{"formula": "LiLuO2", "sg": "I41/amd", "case": "compare: structure", "xc": "PBEsol", "volume calculated with the PBEsol functional [A^3/atom]": 11.70, "formation energy calculated with the PBEsol functional [eV per atom]": -2.987}
{"formula": "AgCuGa2O4", "sg": "P-6m2", "xc": "EV93", "remark": "doubtful", "ε_∞ (isotropic average)": 5.671, "long-wavelength index of refraction (isotropic average)": 2.381}
{"formula": "Ga2InN3", "sg": "Cmc21", "xc": "r²SCAN with spin–orbit coupling", "intrinsic a-axis conductivity per unit relaxation time (σ_a/τ) at T = 900 K [×10¹⁸ per Ω m s]": 0.0015, "intrinsic b-axis conductivity normalised by the relaxation time τ at 900 K [×10¹⁸ per Ω m s]": 0.0015, "undoped electrical conductivity over relaxation time along the c axis at 900 K [×10¹⁸ per Ω m s]": 0.0015}
{"formula": "Cu2InPd5", "sg": "I4/mmm", "xc": "r2SCAN", "Pd 4d PDOS at E_F (states/eV/Pd atom)": 0.57, "Cu 3d PDOS at E_F (states/eV/Cu atom)": 0.18, "In 5s PDOS at E_F (states/eV/In atom)": 0.10, "In 5p PDOS at E_F (states/eV/In atom)": 0.28}
{"formula": "zinc-blende OZn", "case": "holes", "xc": "HSE06 with spin–orbit coupling", "S at carrier concentration 1e+18 cm⁻³ and T = 600 K [μV K⁻¹]": 756, "S at carrier concentration 1e+19 cm⁻³ and T = 600 K [μV K⁻¹]": 558, "S at carrier concentration 1e+20 cm⁻³ and T = 600 K [μV K⁻¹]": 360, "S at carrier concentration 1e+21 cm⁻³ and T = 600 K [μV K⁻¹]": 174}
{"formula": "Au4GeSn3Sr2", "sg": "P-4m2", "case": "119Sn Mössbauer spectrum", "xc": "r2SCAN", "average isomer shift relative to CaSnO3 or SnO2 [mm/s]": 1.93}
{"formula": "Cr(110) in contact with Ta-terminated tungsten carbide-structured TaN(10−11)", "xc": "r²SCAN+rVV10", "ideal work of separation [J/m^2]": 4.41, "work of adhesion (limited to the metal's work of cohesion) [J/m^2]": 4.41, "equilibrium contact angle [°]": 66.1, "metal–substrate distance [Å]": 2.38}
{"formula": "Gd0.375Bi0.625VO4", "sg": "I41/amd", "case": "random alloy", "xc": "r2SCAN", "mixing energy [meV/atom]": 1.2, "symmetric Margules parameter W [eV per shared site]": 0.031, "theoretical density [g/cm³]": 5.97, "deviation from Vegard's law, (V − V_Vegard)/V_Vegard [%]": 0.0}
{"formula": "V2CrRe", "sg": "Fm-3m", "case": "(110) surface", "xc": "r2SCAN", "specific surface energy [J/m^2]": 3.11}
{"formula": "Fe2Na8O7", "sg": "P21/c", "xc": "r²SCAN+U", "c-axis hole mass m_h,c [m0]": 8.0, "hole eff. mass (b direction) [m0]": 44}
{"formula": "Au3MgSb4Sr2", "sg": "P-4m2", "xc": "r²SCAN+rVV10", "worst-axis ρ_0λ [×10⁻¹⁶ Ω m²]": 382}
{"formula": "Ga4Pd4Sr3", "sg": "I-43m", "xc": "r2SCAN", "absolute value of the nuclear quadrupole coupling constant of palladium [MHz]": 22.9, "highest nuclear quadrupole resonance frequency of palladium [MHz]": 6.86, "electric field gradient V_zz at Ga [×10²¹ V/m²]": -8.29, "gallium electric field gradient (EFG) asymmetry parameter": 0.00, "absolute value of the nuclear quadrupole coupling constant of gallium [MHz]": 34.3, "highest nuclear quadrupole resonance frequency of gallium [MHz]": 17.1}
{"formula": "CdN4Ti6", "sg": "Cmcm", "xc": "PBEsol", "theoretical density [g/cm³]": 5.97, "signed distance to the hull of all other phases (positive above) [meV/atom]": 105, "total DOS at the Fermi energy [per eV per atom]": 0.42}
{"formula": "Ag2Mg4Y", "sg": "Cmmm", "xc": "r2SCAN", "electric field gradient V_zz at Y [×10²¹ V/m²]": 3.08, "yttrium electric field gradient (EFG) asymmetry parameter": 0.05, "electric field gradient V_zz at Ag [×10²¹ V/m²]": -4.09, "silver electric field gradient (EFG) asymmetry parameter": 0.01}
{"formula": "C12H11NO2", "sg": "P-1", "xc": "r²SCAN+rVV10", "electron band mass [m0]": 7.30}
{"formula": "Pt in place of Ti at the interface of C49-TiSi2(021) on Si(110)", "case": "1.19×10¹⁴ per cm²", "xc": "r2SCAN", "remark": "another sort of site lies lower; a nearly equal site gives another shift; the contact is strongly strained; an idealized interface; this method failed its lab check", "interface segregation energy relative to bulk C49-TiSi2 [eV]": -1.84}
{"formula": "Cs2MgH4", "sg": "I4/mmm", "xc": "r2SCAN", "one-dimensional rms displacement of Cs atoms at 298 K [Å]": 0.137, "one-dimensional rms displacement of Mg atoms at 298 K [Å]": 0.127, "one-dimensional rms displacement of H atoms at 298 K [Å]": 0.180}
{"formula": "Ga5Ni4Rh", "sg": "P4/mmm", "xc": "r2SCAN", "electronic density of states at the Fermi level N(E_F) [per eV per atom]": 0.39}
{"formula": "Ag12SbSn3", "sg": "Fmm2", "xc": "PBEsol", "length of lattice vector a [Å]": 9.553, "b-axis lattice constant [Å]": 11.85, "unit-cell parameter c [Å]": 10.32, "theoretical density [g/cm³]": 10.07, "mean nearest-neighbour (NN) spacing [Å]": 2.915}
{"formula": "AlNdO3 perovskite", "sg": "R-3c", "case": "(10-14) surface plane", "xc": "r2SCAN", "remark": "4f levels left out", "surface ionization potential [eV]": 6.64}
{"formula": "Ga2O9Y4", "sg": "P21/c", "case": "(100) surface plane", "xc": "r2SCAN", "specific surface energy [J/m^2]": 1.18}
{"formula": "Ca2GaInN2", "sg": "P4mm", "case": "(110) surface plane, terminated by Ca2GaInN2 over Ca2GaInN2", "xc": "r2SCAN", "directionally averaged tensile surface stress [N/m]": 1.7}
{"formula": "AlCsS2", "sg": "C2/c", "xc": "r²SCAN+rVV10", "G-modulus [GPa]": 17, "Young's modulus E [GPa]": 44}
{"formula": "CaCu3Ga2Sb2O12", "sg": "Pn-3", "case": "at 600 K", "xc": "r2SCAN", "cubic anharmonicity of the forces at classical thermal amplitudes as a percentage of the harmonic term": 20, "percentage contribution of four-phonon processes to the scattering of heat-carrying phonons": 9, "percentage contribution of tunneling to thermal conductivity": 22}